When As on Al's site in wurtzite AlN (P63mc) is calculated with r²SCAN with HSE06 band edges, the transition level above valence band (+2/0) is 3.29 eV, the transition level below conduction band (+2/0) is 2.31 eV, the transition level above valence band (0/-1) is 4.64 eV, the transition level below conduction band (0/-1) is 0.96 eV, the transition level above valence band (-1/-2) is 4.66 eV and the transition level below conduction band (-1/-2) is 0.94 eV.
When CaGa4 (I4/mmm) is calculated with r²SCAN, the volume is 19.9 Å³/atom.
When C13H10ClFO3S2 (P-1) is calculated with r²SCAN+rVV10, the distance to the next valence band is 0.12 eV.
We ran r²SCAN on Pd2Pt5Cu (I4/mmm) and found that its permittivity at 633 nm (ε1) is -21 and its permittivity at 633 nm (ε2) is 22.
When ScRhB4 (Cmmm) is calculated with r²SCAN, the interband ε2 (0.5 eV) is 24, the interband ε2 (0.75 eV) is 24, the interband ε2 (1 eV) is 19, the interband ε2 (1.25 eV) is 12, the interband ε2 (1.5 eV) is 11 and the interband ε2 (2 eV) is 15.
When Mg3Mn5O4(BO3)4 (P1) is calculated with r²SCAN+U, the formation energy is -2.54 eV/atom.
When ScAlIrO6 (P-31c) is calculated with r²SCAN, the mean phonon frequency (Sc) is 236 cm-1, the mean phonon frequency (Al) is 400 cm-1, the mean phonon frequency (Ir) is 208 cm-1 and the mean phonon frequency (O) is 479 cm-1.
We ran r²SCAN+SOC on Ag5H3F2 (C2/m) (remark: doubtful: it includes the strain energy of another functional's geometry) and found that its formation energy is -0.33 eV/atom.
When CaAl2Ge2O8 (P-3) is calculated with r²SCAN, the mean on site force constant (Ca) is 108 N/m, the mean on site force constant (Al) is 462 N/m, the mean on site force constant (Ge) is 628 N/m and the mean on site force constant (O) is 299 N/m.
We ran GGA-PBEsol on NaTl3Br4 (Cmmm) (+3% strain along the [010] axis, no transverse cell relaxation) (remark: without LO-TO splitting) and found that its highest zone-center phonon frequency is 115 cm-1.
When La12Cr5C15 (P-62m) is calculated with r²SCAN, the states at the Fermi level is 0.19 per eV per atom.
When Au3Sn2Sb2 (C2/m) is calculated with r²SCAN+rVV10, the states at Fermi level with spin-orbit coupling is 0.37 per eV per atom.